Task: estimate the r2SCAN+SOC result for conduction electrons in ordered W$_{0.5}$Mo$_{0.5}$Se$_2$ (P$\bar{6}$m2, No. 187) (remark: The undoped crystal's own electrons and holes change the coefficient by 10 μV/K or more up to 10¹⁸ per cm³ at 900 K, and the second set's often at heavier doping and lower temperature too. Those values hang on the gap, and on giving electrons and holes the same relaxation time. r2SCAN usually makes a gap too narrow. HSE06 gives these bands a gap of 1.27 eV).
Answer: Seebeck coefficient (1e+18 cm⁻³ doping, 900 K) -469 μV/K, Seebeck coefficient (1e+19 cm⁻³ doping, 900 K) -543 μV/K, Seebeck coefficient (1e+20 cm⁻³ doping, 900 K) -351 μV/K and Seebeck coefficient (1e+21 cm⁻³ doping, 900 K) -161 μV/K

Task: estimate the HSE06 result for O7 Ru2 Sr3 (I4/mmm, No. 139) (under biaxial strain of +2% in the (110) plane).
Answer: net magnetization 0.3 μB/atom

Q: What does r2SCAN give for Sb$_\text{Se}$ (site 1 of 4) in Ga2 Se6 Zn3 (R3, No. 146) (on 1 of 18 sublattice sites)?
A: The a-axis lattice constant is 6.871 Å, the c-axis length is 19.60 Å, the ⟨d$_{NN}$⟩ (dopant site, 4-fold coordination) is 2.578 Å and the change in average atomic volume is 1.360 %.

Q: What does r2SCAN give for Ca2WO5 (C2) (remark: signs depend on the cell's orientation)?
A: The piezoelectric charge coefficient d34 is -1.0 pC/N and the piezoelectric charge coefficient d36 is -1.1 pC/N.

Task: estimate the HSE03 result for Co3 Ni2 (P4/mmm, No. 123).
Answer: average DOS within approximately ±0.2 eV of the Fermi level 0.452 states/eV per atom, spin polarisation near the Fermi level -52.93 % and largest local magnetic moment (spin contribution) 2.115 μB

Q: What does r2SCAN give for Eu1 O6 Pd1 Te1 (P312, No. 149)?
A: The per-atom electron population of the occupied Eu(5d) states is 0.9, the band center ε_5d − E$_F$ of occupied Eu states is -4.88 eV, the per-atom electron population of the occupied Eu(4f) states is 6.5, the band center ε_4f − E$_F$ of occupied Eu states is -0.76 eV, the per-atom electron population of the occupied Pd(4d) states is 8.0 and the band center ε_4d − E$_F$ of occupied Pd states is -4.44 eV.

Q: What does r2SCAN give for Ga2 Ge1 N4 Zn1 (Pc, No. 7)?
A: The volume per atom is 11 Å^3/atom.

Task: estimate the PBEsol result for Cd1 Se3 Te1 Zn3 (Cm, No. 8).
Answer: speed of sound (shear waves, polycrystal) 1.985 km/s and θ$_D$ from elastic constants 226.2 K